First-principles data

BaZn₂(AsO₄)₂ (P2₁/c), arsenic monovacancy (V_{As}), site 4e at 0.06 0.09 0.74, in the growth that favours it most by r²SCAN with HSE06 band edges => ΔEf(q = +3) with the Fermi energy at the VBM 2.06 eV, ΔEf(q = +2) with the Fermi energy at the VBM 2.10 eV, ΔEf(q = +1) with the Fermi energy at the VBM 3.86 eV, ΔEf(q = 0) with the Fermi energy at the VBM 6.29 eV, ΔEf(q = -1) with the Fermi energy at the VBM 9.20 eV, ΔEf(q = -2) with the Fermi energy at the VBM 12.52 eV
CuAl₃As₂Se₂ (P-4m2), substitutional iron on the copper site (Fe_{Cu}), in the growth that favours it most by r²SCAN with HSE06 band edges => ΔEf(q = +1) with the Fermi energy at the VBM -0.35 eV, ΔEf(q = 0) with the Fermi energy at the VBM 0.91 eV
Cd₈Te₇Se (F-43m), substitutional fluorine on the tellurium site (F_{Te}), site 24g at 0.5 0.25 0.25, in the growth that favours it most by r²SCAN+rVV10 with HSE06 band edges => ΔEf(q = +1) with the Fermi energy at the VBM 0.49 eV, ΔEf(q = -1) with the Fermi energy at the VBM 2.71 eV
anhydrite (calcium sulphate) (Cmcm), oxygen self-interstitial (Oᵢ), in the growth that favours it most by r²SCAN with HSE06 band edges => ΔEf(q = +1) with the Fermi energy at the VBM 2.21 eV, ΔEf(q = 0) with the Fermi energy at the VBM 3.68 eV, ΔEf(q = -1) with the Fermi energy at the VBM 6.96 eV, ΔEf(q = -2) with the Fermi energy at the VBM 11.47 eV
In₂MoO₄(TeO₃)₂ (P2₁/c), substitutional nitrogen on the oxygen site (N_{O}), site 4e at 0.08 0.05 0.33, in the growth that favours it most by r²SCAN+rVV10 with HSE06 band edges => ΔEf(q = +1) with the Fermi energy at the VBM 3.51 eV, ΔEf(q = 0) with the Fermi energy at the VBM 3.57 eV, ΔEf(q = -1) with the Fermi energy at the VBM 5.07 eV
Ag₂ScInO₄ (P-3m1), scandium monovacancy (V_{Sc}), in equilibrium with the phases into which the crystal would decompose by r²SCAN with HSE06 band edges (remark: further charges may be stable) => ΔEf(q = +1) with the Fermi energy at the VBM 5.80 eV, ΔEf(q = -1) with the Fermi energy at the VBM 6.26 eV, ΔEf(q = -2) with the Fermi energy at the VBM 6.69 eV, ΔEf(q = -3) with the Fermi energy at the VBM 8.02 eV
half-Heusler yttrium platinum antimonide, substitutional oxygen on the antimony site (O_{Sb}), in the growth that favours it most by r²SCAN with HSE06 band edges => ΔEf(q = +1) with the Fermi energy at the VBM 4.49 eV, ΔEf(q = 0) with the Fermi energy at the VBM 4.09 eV, ΔEf(q = -1) with the Fermi energy at the VBM 4.32 eV, ΔEf(q = -2) with the Fermi energy at the VBM 5.17 eV, ΔEf(q = -3) with the Fermi energy at the VBM 6.27 eV
α-calcium hydride, calcium self-interstitial (Caᵢ), in the growth that favours it most by r²SCAN with HSE06 band edges => ΔEf(q = +2) with the Fermi energy at the VBM -1.28 eV, ΔEf(q = +1) with the Fermi energy at the VBM 1.64 eV, ΔEf(q = 0) with the Fermi energy at the VBM 4.79 eV
chalcopyrite BeSnAs₂, substitutional chromium on the tin site (Cr_{Sn}), in the growth that favours it most by r²SCAN with HSE06 band edges => ΔEf(q = 0) with the Fermi energy at the VBM 1.35 eV, ΔEf(q = -1) with the Fermi energy at the VBM 1.88 eV, ΔEf(q = -2) with the Fermi energy at the VBM 3.13 eV
RbIn₅S₈ (C2/m), substitutional magnesium on the indium site (Mg_{In}), site 2d at 0 0.5 0.5, in the growth that favours it most by r²SCAN with HSE06 band edges => ΔEf(q = +1) with the Fermi energy at the VBM 0.82 eV, ΔEf(q = -1) with the Fermi energy at the VBM 1.74 eV
Ag₆SiO₄(SeO₄) (I4₁/amd), silicon monovacancy (V_{Si}), in equilibrium with the phases into which the crystal would decompose by r²SCAN with HSE06 band edges => ΔEf(q = +1) with the Fermi energy at the VBM 4.57 eV, ΔEf(q = 0) with the Fermi energy at the VBM 3.78 eV, ΔEf(q = -1) with the Fermi energy at the VBM 5.09 eV
HgCd₇Te₈ (F-43m), antisite tellurium on the cadmium sublattice (Te_{Cd}), site 24g at 0.0 0.25 0.25, in the growth that favours it most by r²SCAN+rVV10 with HSE06 band edges (remark: further charges may be stable) => ΔEf(q = +2) with the Fermi energy at the VBM 0.84 eV, ΔEf(q = +1) with the Fermi energy at the VBM 1.03 eV, ΔEf(q = 0) with the Fermi energy at the VBM 1.46 eV
RbCu₂VS₄ (Ama2), copper monovacancy (v_{Cu}), site 4a at 0 0 0.26, in the growth that favours it most by r²SCAN with HSE06 band edges => ΔEf(q = 0) with the Fermi energy at the VBM 1.20 eV, ΔEf(q = -1) with the Fermi energy at the VBM 1.31 eV
CdCON2H4Cl2 (P-1), Eu on Cd's site, in equilibrium with the phases into which the crystal would decompose by r²SCAN+rVV10 with HSE06 band edges => ΔEf(q = +1) with the Fermi energy at the VBM -1.42 eV, ΔEf(q = 0) with the Fermi energy at the VBM 0.65 eV, ΔEf(q = -1) with the Fermi energy at the VBM 5.68 eV, ΔEf(q = -2) with the Fermi energy at the VBM 10.05 eV, ΔEf(q = -3) with the Fermi energy at the VBM 16.13 eV
lanthanum disilicate (P1), lanthanum self-interstitial (Laᵢ), in the growth that favours it most by r²SCAN with HSE06 band edges => ΔEf(q = +3) with the Fermi energy at the VBM -6.33 eV, ΔEf(q = +2) with the Fermi energy at the VBM -1.85 eV, ΔEf(q = 0) with the Fermi energy at the VBM 7.19 eV
orthorhombic iron ditelluride, substitutional oxygen on the tellurium site (O_{Te}), in the growth that favours it most by r²SCAN with HSE06 band edges (remark: further charges may be stable) => ΔEf(q = +1) with the Fermi energy at the VBM 2.94 eV, ΔEf(q = 0) with the Fermi energy at the VBM 3.36 eV, ΔEf(q = -1) with the Fermi energy at the VBM 3.74 eV, ΔEf(q = -2) with the Fermi energy at the VBM 4.86 eV